Calculated properties

1. orthorhombic Pd<sub>5</sub>KAs<sub>3</sub> (space group Cmcm): r²SCAN Drude plasma frequency calculated with r2SCAN 2.67 eV, r2SCAN resistivity of a square wire of width 8 nm at 300 K 93.8 uOhm cm, electrical resistivity due to phonon scattering at 77 K, calculated with Ziman's formula and the r2SCAN functional 14.96 uOhm cm, r2SCAN Drude scattering time τ at 300 K 8.7 fs, phonon-limited temperature coefficient of resistivity α (r2SCAN, 300 K) 0.350 % per K, resistivity anisotropy ρ<sub>max</sub>/ρ<sub>min</sub> (r2SCAN) 1.17